Compound; Symmetry; Method; Result
YSiGeNbS8; I-4m2; DFT-LDA; "volume of the conventional unit cell 503.3 Å³; number of atoms in the cell 24; volume per atom 20.97 Å³"
TaNbSe8; P422; DFT (PBEsol); "volume of the conventional unit cell 220.5 Å³; number of formula units Z 1; volume per atom 22.05 Å³"
Ti₃NbAl₂C₂; P3m1, #156; DFT-LDA; "volume of the conventional unit cell 107.7 Å³; number of formula units Z 1"
CaY₂ThTe₆; Pmc2₁, #26; r²SCAN+rVV10; "volume of the conventional unit cell (20 atoms) 625.6 Å³; volume per atom 31.28 Å³"
NiCrF₆; R-3, #148; r²SCAN+rVV10; "volume of the conventional unit cell (hexagonal axes) 264.5 Å³; number of formula units Z 3"
CsSbTe₂; R3m, #160; rMS-RPBEl; volume of the conventional unit cell (hexagonal axes, 12 atoms) 493.9 Å³
Ni₉Sn; P4/mmm, #123; DFT (r2SCAN); "volume of the conventional unit cell (Z = 2) 227.0 Å³; volume per atom 11.35 Å³"
Ta₄Nb₂MoWCo₄; Amm2, #38; MACE-MPA-0 (machine-learned potential); "volume of the conventional unit cell 364.7 Å³; number of formula units Z 2"
RbFeBr₃; Amm2, #38; DFT (PBE); "volume of the conventional unit cell 620.6 Å³; number of formula units Z 4"
Cd₃HgZn₂Te₆; Cm, #8; Stillinger-Weber (force field); "volume of the conventional unit cell 766.8 Å³; number of formula units Z 2; volume per atom 31.95 Å³"
Pb₂BiAsS₆; C2/m, #12; DFT (PBE); "volume of the conventional unit cell (Z = 2) 502.3 Å³; volume per atom 25.11 Å³"
CrB-type yttrium monosilicide; -; PET-OMATPES (a learned potential that was trained on r²SCAN), at its own relaxed structure and not DFT's; "volume of the conventional unit cell (Z = 4) 173.9 Å³; volume per atom 21.74 Å³"
VHf3S4Te4; P3m1; rVV10; volume of the conventional unit cell (12 atoms) 313.9 Å³
Y₃Au₂Cd₃; P-62m, #189; DFT (PBEsol); "volume of the conventional unit cell (Z = 1) 185.6 Å³; volume per atom 23.20 Å³"
HoAu₃; C2/m, #12; DFT (PBE); "volume of the conventional unit cell (Z = 6) 479.8 Å³; volume per atom 19.99 Å³"
Ge5Si3O16; P3121; DFT (r2SCAN); "volume of the conventional unit cell 949.0 Å³; number of atoms in the cell 72"